First-principles data

With r2SCAN, we obtain for orthorhombic Ca$_2$ZnHfS$_5$ [Cmc2$_1$] a number of 3d electrons per zinc atom in filled states of 10, a centroid of the occupied Zn 3d PDOS (E$_{VBM}$ = 0) of -6.26 eV, a number of 5d electrons per hafnium atom in filled states of 2.6, a number of 3p electrons per sulfur atom in filled states of 5.1 and a centroid of the occupied S 3p PDOS (E$_{VBM}$ = 0) of -2.31 eV.
Calculations on hexagonal BiSc$_4$N$_2$S [P$\bar{6}$m2] with r2SCAN yield a number of 6s electrons per bismuth atom in filled states of 1.7, an occupied Bi 6s band center relative to the Fermi level of -11.87 eV, a number of 6p electrons per bismuth atom in filled states of 3.5, an occupied Bi 6p band center relative to the Fermi level of -3.62 eV, a number of 3d electrons per scandium atom in filled states of 1.7 and an occupied Sc 3d band center relative to the Fermi level of -3.02 eV.
With r2SCAN, we obtain for monoclinic La$_2$GaAlO$_6$ [C2/m] a number of 4p electrons per gallium atom in filled states of 0.7, a centroid of the occupied Ga 4p PDOS (E$_{VBM}$ = 0) of -3.79 eV, a number of 3p electrons per aluminum atom in filled states of 0.6, a centroid of the occupied Al 3p PDOS (E$_{VBM}$ = 0) of -3.57 eV, a number of 2p electrons per oxygen atom in filled states of 4.9 and a centroid of the occupied O 2p PDOS (E$_{VBM}$ = 0) of -1.96 eV.
Calculations on trigonal SrBiInCl$_6$ [P$\bar{3}$1c] with r2SCAN+rVV10 yield a number of 3p electrons per chlorine atom in filled states of 5.6 and a centroid of the occupied Cl 3p PDOS (E$_{VBM}$ = 0) of -2.74 eV.
Calculations on K2O2 [Cmce] with r2SCAN yield a number of 3p electrons per potassium atom in filled states of 6.0, a centroid of the occupied K 3p PDOS (E$_{VBM}$ = 0) of -13.31 eV, a number of 2p electrons per oxygen atom in filled states of 4.7 and a centroid of the occupied O 2p PDOS (E$_{VBM}$ = 0) of -2.47 eV.
With r2SCAN+U+rVV10, we obtain for monoclinic C$_2$H$_9$MnNO$_7$P$_2$ [Cc] a number of 2p electrons per nitrogen atom in filled states of 3.3, a centroid of the occupied N 2p PDOS (E$_{VBM}$ = 0) of -8.04 eV, a number of 1s electrons per hydrogen atom in filled states of 0.5, a centroid of the occupied H 1s PDOS (E$_{VBM}$ = 0) of -6.94 eV, a number of 3d electrons per manganese atom in filled states of 5.1 and a centroid of the occupied Mn 3d PDOS (E$_{VBM}$ = 0) of -1.75 eV.
With r2SCAN, we obtain for tetragonal ScMnFeC$_2$ [I$\bar{4}$m2] a number of 3d electrons per scandium atom in filled states of 1.8, an occupied Sc 3d band center relative to the Fermi level of -3.10 eV, a number of 3d electrons per manganese atom in filled states of 5.7, an occupied Mn 3d band center relative to the Fermi level of -3.19 eV, a number of 3d electrons per iron atom in filled states of 6.8 and an occupied Fe 3d band center relative to the Fermi level of -2.78 eV.
Calculations on tetragonal PtIn$_4$ [I4/mmm] with r2SCAN yield a number of 5d electrons per platinum atom in filled states of 9.0, an occupied Pt 5d band center relative to the Fermi level of -3.56 eV, a number of 5s electrons per indium atom in filled states of 1.1, an occupied In 5s band center relative to the Fermi level of -5.43 eV, a number of 5p electrons per indium atom in filled states of 1.9 and an occupied In 5p band center relative to the Fermi level of -3.16 eV.
Calculations on BaSrCeCrO6 [P1] with r2SCAN+U yield a number of 3d electrons per chromium atom in filled states of 3.9, a centroid of the occupied Cr 3d PDOS (E$_{VBM}$ = 0) of -2.80 eV, a number of 2p electrons per oxygen atom in filled states of 4.9 and a centroid of the occupied O 2p PDOS (E$_{VBM}$ = 0) of -2.19 eV.
With r2SCAN+rVV10, we obtain for monoclinic AsN$_4$S$_4$F$_5$ [P2$_1$/m] a number of 4s electrons per arsenic atom in filled states of 0.7, a centroid of the occupied As 4s PDOS (E$_{VBM}$ = 0) of -11.31 eV, a number of 4p electrons per arsenic atom in filled states of 1.0, a centroid of the occupied As 4p PDOS (E$_{VBM}$ = 0) of -7.34 eV, a number of 2p electrons per nitrogen atom in filled states of 3.5 and a centroid of the occupied N 2p PDOS (E$_{VBM}$ = 0) of -4.00 eV.
With r2SCAN, we obtain for orthorhombic TlV$_2$S$_4$ [Imm2] a number of 6s electrons per thallium atom in filled states of 1.8, a centroid of the occupied Tl 6s PDOS (E$_{VBM}$ = 0) of -5.42 eV, a number of 6p electrons per thallium atom in filled states of 1.0, a number of 3d electrons per vanadium atom in filled states of 3.8, a centroid of the occupied V 3d PDOS (E$_{VBM}$ = 0) of -2.48 eV and a number of 3p electrons per sulfur atom in filled states of 4.5.
With r2SCAN, we obtain for tetragonal LaNiRhSbP [P4/nmm] a number of 5d electrons per lanthanum atom in filled states of 2.3, an occupied La 5d band center relative to the Fermi level of -3.35 eV, a number of 4f electrons per lanthanum atom in filled states of 0.2, an occupied La 4f band center relative to the Fermi level of -2.29 eV, a number of 3d electrons per nickel atom in filled states of 8.8 and an occupied Ni 3d band center relative to the Fermi level of -2.56 eV.
Calculations on monoclinic C$_{16}$H$_{19}$FO [P2$_1$] with r2SCAN+rVV10 yield a number of 2p electrons per carbon atom in filled states of 2.9, a centroid of the occupied C 2p PDOS (E$_{VBM}$ = 0) of -4.49 eV, a number of 1s electrons per hydrogen atom in filled states of 0.7, a centroid of the occupied H 1s PDOS (E$_{VBM}$ = 0) of -4.90 eV, a number of 2p electrons per oxygen atom in filled states of 4.6 and a centroid of the occupied O 2p PDOS (E$_{VBM}$ = 0) of -3.66 eV.
With r2SCAN, we obtain for monoclinic Ca$_5$In [C2/m] a number of 5s electrons per indium atom in filled states of 1.7, an occupied In 5s band center relative to the Fermi level of -5.14 eV, a number of 5p electrons per indium atom in filled states of 3.5 and an occupied In 5p band center relative to the Fermi level of -1.30 eV.
With r2SCAN+rVV10, we obtain for triclinic C$_{16}$H$_{32}$O$_4$ [P$\bar{1}$] a number of 2p electrons per carbon atom in filled states of 3.0, a centroid of the occupied C 2p PDOS (E$_{VBM}$ = 0) of -3.90 eV, a number of 1s electrons per hydrogen atom in filled states of 0.8, a centroid of the occupied H 1s PDOS (E$_{VBM}$ = 0) of -4.61 eV, a number of 2p electrons per oxygen atom in filled states of 4.4 and a centroid of the occupied O 2p PDOS (E$_{VBM}$ = 0) of -2.87 eV.
Calculations on tetragonal Ba$_2$SnTaO$_6$ [I4/m] with r2SCAN yield a number of 5p electrons per barium atom in filled states of 5.9, an occupied Ba 5p band center relative to the Fermi level of -13.99 eV, a number of 5s electrons per tin atom in filled states of 1.2, an occupied Sn 5s band center relative to the Fermi level of -6.39 eV, a number of 5p electrons per tin atom in filled states of 1.0 and an occupied Sn 5p band center relative to the Fermi level of -6.91 eV.
Calculations on rhombohedral Ca$_4$InGa$_2$ [R$\bar{3}$m] with r2SCAN yield a number of 4p electrons per gallium atom in filled states of 3.2 and an occupied Ga 4p band center relative to the Fermi level of -1.11 eV.
Calculations on monoclinic Ba$_6$Au$_3$Ge [P2$_1$/m] with r2SCAN yield a number of 4p electrons per germanium atom in filled states of 4.2 and an occupied Ge 4p band center relative to the Fermi level of -0.95 eV.
Calculations on monoclinic yttrium tantalate [P2$_1$/c] with r2SCAN yield a number of 4d electrons per yttrium atom in filled states of 1.1, a centroid of the occupied Y 4d PDOS (E$_{VBM}$ = 0) of -2.70 eV, a number of 5d electrons per tantalum atom in filled states of 2.3, a centroid of the occupied Ta 5d PDOS (E$_{VBM}$ = 0) of -3.61 eV, a number of 2p electrons per oxygen atom in filled states of 4.9 and a centroid of the occupied O 2p PDOS (E$_{VBM}$ = 0) of -2.15 eV.
Calculations on tetragonal Sr$_2$RhIr$_3$Ga$_4$ [P$\bar{4}$m2] with r2SCAN yield a number of 4d electrons per rhodium atom in filled states of 8.5, an occupied Rh 4d band center relative to the Fermi level of -2.12 eV, a number of 5d electrons per iridium atom in filled states of 8.3, an occupied Ir 5d band center relative to the Fermi level of -2.36 eV, a number of 4s electrons per gallium atom in filled states of 1.3 and an occupied Ga 4s band center relative to the Fermi level of -6.81 eV.
With r2SCAN, we obtain for orthorhombic ScZrPd [Cmcm] a number of 3d electrons per scandium atom in filled states of 1.7, an occupied Sc 3d band center relative to the Fermi level of -1.99 eV, a number of 4d electrons per zirconium atom in filled states of 3.2, an occupied Zr 4d band center relative to the Fermi level of -1.47 eV, a number of 4d electrons per palladium atom in filled states of 9.2 and an occupied Pd 4d band center relative to the Fermi level of -3.71 eV.
With r2SCAN, we obtain for hexagonal Ca$_2$Cu$_3$Si [P6$_3$/mmc] a number of 3d electrons per copper atom in filled states of 9.8, an occupied Cu 3d band center relative to the Fermi level of -3.18 eV, a number of 3p electrons per silicon atom in filled states of 3.9 and an occupied Si 3p band center relative to the Fermi level of -2.86 eV.
Calculations on monoclinic HfZr$_2$Ni$_3$PdAs$_4$ [Pm] with r2SCAN yield a number of 5d electrons per hafnium atom in filled states of 3.1, an occupied Hf 5d band center relative to the Fermi level of -3.26 eV, a number of 4d electrons per zirconium atom in filled states of 3.1, an occupied Zr 4d band center relative to the Fermi level of -3.07 eV, a number of 3d electrons per nickel atom in filled states of 8.9 and an occupied Ni 3d band center relative to the Fermi level of -2.25 eV.
With r2SCAN, we obtain for tetragonal Ti$_4$Ir$_5$Al [P4/mmm] a number of 3d electrons per titanium atom in filled states of 2.8, an occupied Ti 3d band center relative to the Fermi level of -3.33 eV, a number of 5d electrons per iridium atom in filled states of 8.0, an occupied Ir 5d band center relative to the Fermi level of -3.90 eV, a number of 3p electrons per aluminum atom in filled states of 2.3 and an occupied Al 3p band center relative to the Fermi level of -5.07 eV.
Calculations on monoclinic Cs$_2$Rb$_3$InI$_6$ [C2/m] with r2SCAN+rVV10 yield a number of 5p electrons per indium atom in filled states of 0.9, a number of 5p electrons per iodine atom in filled states of 5.7 and a centroid of the occupied I 5p PDOS (E$_{VBM}$ = 0) of -1.28 eV.
Calculations on rhombohedral BaAl$_2$As$_2$O$_7$ [R32] with r2SCAN yield a number of 4p electrons per arsenic atom in filled states of 1.7, a centroid of the occupied As 4p PDOS (E$_{VBM}$ = 0) of -3.47 eV, a number of 2p electrons per oxygen atom in filled states of 5.1 and a centroid of the occupied O 2p PDOS (E$_{VBM}$ = 0) of -2.71 eV.
Calculations on hexagonal Ta$_4$C$_2$SbAs [P$\bar{6}$m2] with r2SCAN yield a number of 5p electrons per antimony atom in filled states of 3.5, an occupied Sb 5p band center relative to the Fermi level of -4.32 eV, a number of 4s electrons per arsenic atom in filled states of 1.5, an occupied As 4s band center relative to the Fermi level of -12.40 eV, a number of 4p electrons per arsenic atom in filled states of 3.7 and an occupied As 4p band center relative to the Fermi level of -4.45 eV.
Calculations on orthorhombic ZnBr$_2$·2H$_2$O [Immm] with r2SCAN+rVV10 yield a number of 4p electrons per bromine atom in filled states of 5.6 and a centroid of the occupied Br 4p PDOS (E$_{VBM}$ = 0) of -1.03 eV.
With r2SCAN+rVV10, we obtain for monoclinic AuAsTe$_2$ [P2] a number of 5s electrons per tellurium atom in filled states of 1.8, a centroid of the occupied Te 5s PDOS (E$_{VBM}$ = 0) of -11.46 eV, a number of 5p electrons per tellurium atom in filled states of 4.2 and a centroid of the occupied Te 5p PDOS (E$_{VBM}$ = 0) of -3.03 eV.
With r2SCAN, we obtain for rhombohedral SrMgAg$_4$Zn$_2$ [R$\bar{3}$m] a number of 4d electrons per silver atom in filled states of 9.9, an occupied Ag 4d band center relative to the Fermi level of -5.22 eV, a number of 3d electrons per zinc atom in filled states of 10 and an occupied Zn 3d band center relative to the Fermi level of -7.53 eV.
With r2SCAN, we obtain for triclinic CsHgAsO$_4$ [P$\bar{1}$] a number of 4p electrons per arsenic atom in filled states of 1.2, a centroid of the occupied As 4p PDOS (E$_{VBM}$ = 0) of -4.40 eV, a number of 2p electrons per oxygen atom in filled states of 5.0 and a centroid of the occupied O 2p PDOS (E$_{VBM}$ = 0) of -2.31 eV.
With r2SCAN+rVV10, we obtain for orthorhombic FrFe$_2$Te$_3$ [Cmcm] a number of 3d electrons per iron atom in filled states of 6.5, a centroid of the occupied Fe 3d PDOS (E$_{VBM}$ = 0) of -3.17 eV, a number of 5s electrons per tellurium atom in filled states of 1.9, a centroid of the occupied Te 5s PDOS (E$_{VBM}$ = 0) of -10.83 eV, a number of 5p electrons per tellurium atom in filled states of 4.7 and a centroid of the occupied Te 5p PDOS (E$_{VBM}$ = 0) of -2.22 eV.